{"formula": "ZnBeO2", "sg": "I-42d", "xc": "HSE06", "highest principal lattice thermal conductivity at 300 K from the Peierls–Boltzmann equation with the HSE06 hybrid functional [W/mK]": 27.57}
{"formula": "Ta2TeO8", "sg": "P21/c", "case": "temperature: 300", "xc": "HSE06", "highest principal lattice thermal conductivity at 300 K from the Peierls–Boltzmann equation with the HSE06 hybrid functional [W/mK]": 16.76, "directionally averaged lattice thermal conductivity κ_L of the isotopically pure crystal at 300 K from the HSE06 phonon BTE [W/mK]": 12.84, "fraction of the scattering of heat-carrying phonons arising from four-phonon (4ph) processes in an HSE06 Boltzmann transport calculation at 300 K [%]": 4.2, "κ-weighted median phonon MFP (HSE06, BTE, 300 K) [nm]": 50.9, "κ_ph(300 K) along a from HSE06 Boltzmann transport calculations [W/mK]": 8.29, "HSE06 phonon thermal conductivity in the b direction at 300 K from Boltzmann transport theory [W/mK]": 13.33}
{"formula": "Al4SiO8", "sg": "C2/m", "xc": "HSE06", "highest principal lattice thermal conductivity at 300 K from the Peierls–Boltzmann equation with the HSE06 hybrid functional [W/mK]": 42.67}
{"formula": "MoTe2O7", "sg": "P21/c", "xc": "HSE06", "highest principal lattice thermal conductivity at 300 K from the Peierls–Boltzmann equation with the HSE06 hybrid functional [W/mK]": 1.60}